N₃Pr₂Sm [#164] by DFT-r2SCAN → hole mass (in the ab plane) 0.44 m_e, hole mass (along c) 0.47 m_e
CoRhSnZn [#216] by DFT-r2SCAN → calculated band gap with spin-orbit coupling 0.00 eV
HfPRu [#62] by DFT-r2SCAN → electrons per atom (filled shells, Hf 5d) 3.1, band centre from the Fermi level (filled shells, Hf 5d) -3.15 eV, electrons per atom (filled shells, Ru 4d) 7.3, band centre from the Fermi level (filled shells, Ru 4d) -2.94 eV, electrons per atom (filled shells, P 3p) 3.5, band centre from the Fermi level (filled shells, P 3p) -5.25 eV
CrFe₆Ge₆ [#191] by DFT-r2SCAN → net magnetic moment 1.28 μB/atom
Ga₂LaZn [#63] by vdW-DF-C09 → density of states within about 0.2 eV of the Fermi level 0.390 states/eV per atom
GeKO [#139], with the lattice vectors of RbGeO by MVS → density of states within about 0.2 eV of the Fermi level 0.258 states/eV per atom
Br₂Cl₄Tl₂U [#12] by r²SCAN+U → energy above hull 8 meV/atom, density 5.27 g/cm³
Y2Pd4P3 [I-4m2] by DFT-r2SCAN → density 7.30 g/cm³, energy above competing phases 12 meV/atom, cohesive energy 4.98 eV/atom, states at Fermi level 0.20 per eV per atom
V₂O₃ (vanadium sesquioxide) [#2] by r²SCAN+U → distance to the next valence band of its spin 0.07 eV
Cd8Te7Se [F-43m], (110) surface by r²SCAN+rVV10 → surface energy 0.38 J/m2
UCoB4 [Pbam] by DFT-r2SCAN → shear modulus 187 GPa, Young's modulus 435 GPa, Poisson ratio 0.17, density 9.76 g/cm³, hydrostatic bulk modulus 212 GPa, universal anisotropy index 0.27
AuCs₂F₆ [#139] by r²SCAN shifted to the HSE06 gap → refractive index at long wavelengths 1.62, electronic permittivity 2.64, refractive index at 589 nm 1.69, birefringence at long wavelengths 0.014, birefringence at 589 nm 0.053, onset of direct absorption at 1 per μm 2.18 eV